Calculated properties

[r2SCAN] SrOs2O6 [Pmma]: density ρ = 8.16 g cm⁻³, energy relative to competing phases = 71 meV atom⁻¹, cohesive energy per atom = 5.51 eV/atom
[r2SCAN] cubic NbReGa8 [Pm-3m]: density ρ = 6.87 g cm⁻³, energy relative to competing phases = 36 meV atom⁻¹, cohesive energy per atom = 3.84 eV/atom, DOS(EF) = 0.10 per eV per atom
[r2SCAN] V2Si2O7 [C2/m]: density ρ = 3.78 g cm⁻³, cohesive energy per atom = 6.30 eV/atom
[r2SCAN] La2Rh3Zn14 [R-3m]: density ρ = 8.07 g cm⁻³, cohesive energy per atom = 2.77 eV/atom, DOS(EF) = 0.48 per eV per atom